{"compound": "B2AlNP2", "space_group": "Imm2", "method": "DFT-PBEsol", "formation energy [eV atom⁻¹]": -0.39}
{"compound": "Hf2MoTiN4", "space_group": "I4/mmm", "method": "PET-OMat-S (machine-learned potential)", "formation energy [eV atom⁻¹]": -1.40}
{"compound": "hexagonal K3Sb", "method": "r2SCAN+rVV10", "formation energy [eV atom⁻¹]": -0.55, "experiment": "formation enthalpy -188 kJ/mol (hexagonal DO18, 298 K)"}
{"compound": "KPbP", "space_group": "P6_3mc", "method": "r2SCAN+rVV10", "formation energy [eV atom⁻¹]": -0.40}